{"formula": "TlNbO4", "sg": "C2/c, #15", "xc": "r2SCAN", "net moment per formula unit [μB]": 0.00}